First-principles data

compound  case  method  remark  result
cubic Sr3SnO(110)/monoclinic As2Se3(010) contact  -  r²SCAN+rVV10 with HSE06 band edges  this method failed a lab check: a barrier's change between two metals on one substrate  electron barrier 0.591 eV; hole barrier 1.37 eV
PtGa2 contact on AlSb(001)  -  r²SCAN with HSE06 band edges  this method failed a lab check: a barrier's change between two contacts on one III–V crystal; this method failed a lab check: a barrier's change between two nitrides or other such compounds on Si or Ge  electron barrier 0.57 eV; hole barrier 1.01 eV
hexagonal Zr5Si3(10-10)/hexagonal WSe2(0001) contact  -  r²SCAN+rVV10 with HSE06 band edges  this method failed a lab check: a barrier's change between two metals on one substrate  electron barrier 0.49 eV; hole barrier 0.92 eV
cubic YH2(111)/zinc-blende BN(110) contact  -  r²SCAN+rVV10 with HSE06 band edges  this method failed a lab check: a barrier's change between two metals on one substrate  electron barrier 2.45 eV; hole barrier 3.34 eV
MoNi4 on SiGe(110)  -  r²SCAN with HSE06 band edges  this method failed its lab check  electron barrier 0.54 eV; hole barrier 0.49 eV
I4/mmm MoSi2(001) on P4/nmm BaZrN2(001)  -  r²SCAN+rVV10 with HSE06 band edges  this method failed a lab check: a barrier's change between two metals on one substrate  electron barrier 1.65 eV; hole barrier 0.332 eV
NbAu2 on β-Ga2O3(100)  -  r²SCAN with HSE06 band edges  this method failed its lab check  electron barrier 0.73 eV; hole barrier 3.46 eV
hexagonal YCu5(10-10)/cubic ZnS(110) contact  -  r²SCAN+rVV10 with HSE06 band edges  this method failed a lab check: a barrier's change between two metals on one substrate  electron barrier 1.02 eV; hole barrier 2.39 eV
tetragonal Pt2Si(112)/tetragonal RbAgO(100) contact  -  r²SCAN+rVV10 with HSE06 band edges  this method failed a lab check: a barrier's change between two metals on one substrate  electron barrier 1.75 eV; hole barrier 1.13 eV
ErSi contact on Si(110), with Hf segregation  -  r²SCAN with HSE06 band edges  this method failed its lab check; 4f levels left out  electron barrier 0.39 eV; hole barrier 0.73 eV
C54-TiSi2(111)/Si(001) interface with Al substituted for Si  1.12×10¹⁴ atoms/cm²  r2SCAN  an idealized interface; this method failed its lab check  electron barrier 0.37 eV; hole barrier 0.41 eV
cubic NiAl(110)/B1 MgO(100) contact  -  r²SCAN+rVV10 with HSE06 band edges  this method failed a lab check: a barrier's change between two metals on one substrate  electron barrier 3.32 eV; hole barrier 3.37 eV
Ti2Pd contact on O-terminated diamond(110)  -  r²SCAN with HSE06 band edges  this method failed its lab check  electron barrier 2.57 eV; hole barrier 2.73 eV
VPt on 6H-SiC(0001)  -  r²SCAN with HSE06 band edges  this method failed its lab check  electron barrier 1.53 eV; hole barrier 1.38 eV
P42/mnm RuO2(100) on I4/mmm La2O2Te(103)  -  r²SCAN+rVV10 with HSE06 band edges  this method failed a lab check: a barrier's change between two metals on one substrate  electron barrier 2.54 eV; hole barrier 0.08 eV
amorphous La0.8Ti0.2O1.6 on InGaAs2  -  r²SCAN with hybrid band edges  a learned potential made the glass; this method failed its lab check  electron barrier 2.928 eV; hole barrier 2.005 eV
V4As3 contact on AlSb(001)  -  r²SCAN with HSE06 band edges  this method failed its lab check  electron barrier 1.10 eV; hole barrier 0.47 eV
Sc3RuC4 contact on AlGaN2(0001)  -  r²SCAN with HSE06 band edges  this method failed its lab check  electron barrier 0.17 eV; hole barrier 4.01 eV
cubic LaNi2(110)/orthorhombic Ca2Ge(011) contact  -  r²SCAN+rVV10 with HSE06 band edges  this method failed a lab check: a barrier's change between two metals on one substrate  electron barrier 0.64 eV; hole barrier 0.05 eV
Pd on c-BN(001)  -  r²SCAN with HSE06 band edges  this method failed its lab check  electron barrier 3.44 eV; hole barrier 2.34 eV
ZrB2 contact on O-terminated diamond(110)  -  r²SCAN with HSE06 band edges  this method failed its lab check  electron barrier 2.99 eV; hole barrier 2.31 eV
Ta(110)–LaOCl(001) (matlockite type) interface  -  r²SCAN+rVV10 with HSE06 band edges  -  electron barrier 1.39 eV
tetragonal Hf2Ge(211)/B1 MgO(100) contact  -  r²SCAN+rVV10 with HSE06 band edges  this method failed a lab check: a barrier's change between two metals on one substrate  electron barrier 2.49 eV; hole barrier 4.21 eV
HfC contact on InP(110)  -  r²SCAN with HSE06 band edges  this method failed a lab check: a barrier's change between two contacts on one III–V crystal; this method failed a lab check: a barrier's change between two nitrides or other such compounds on Si or Ge  electron barrier 0.21 eV; hole barrier 1.13 eV